Computed values

crystal, symmetry, case, method, result
AuSn4Sb, #63, recoil-free γ-ray resonance absorption by antimony-121, r2SCAN, isomer shift against InSb (Sb) -2.53 mm/s; quadrupole coupling (Sb) 3.33 mm/s; field gradient Vzz (Sb) -7.59 ×10²¹ V/m²; field gradient's asymmetry (Sb) 0.40
CuAu14Si, #38, -, r2SCAN, energy of formation 0.04 eV per atom
Hf2NbFe8Al, R3m, -, r2SCAN, states at the Fermi level 0.55 per eV per atom
V2Al3, #12, -, HSE12, theoretical band gap 0.00 eV